First-principles data

crystal; space group; functional; product of resistivity and electron mean free path along the least favourable axis [×10⁻¹⁶ Ω m²]; current spin polarisation P [%]
tetragonal Nd₂LiSi₂; P4/mbm, tetragonal; r²SCAN; 40.8; 27